SnMoSSe3 in Pm | r²SCAN+rVV10 | E_f: -0.44 eV/atom
Hf2MoCo in P4/mmm | r²SCAN | average interband contribution to Im(ε) in the 800–2500 nm range: 42